DFT results

formula & symmetry & system & functional & remark & result \\
\hline
CdZnTe$_{2}$ & P3m1 & self-trapped hole (STH) & r2SCAN+rVV10 & no self-trapped carrier was found & self-trapping energy E$_{ST}$ 0.00 eV \\
Zr$_{3}$Ti$_{3}$NiAs$_{2}$ & P$\bar{6}$2m & - & r²SCAN & - & theoretical energy gap 0.00 eV \\
Lu5As2O10Cl & C2/m & - & r²SCAN & - & mean Lu Bader volume 12.2 Å³; mean As Bader volume 13.2 Å³; mean O Bader volume 13.4 Å³; mean Cl Bader volume 25.9 Å³ \\
C$_{12}$H$_{12}$S$_{4}$ & P2$_{1}$/c & - & MS0 & - & theoretical energy gap 1.95 eV \\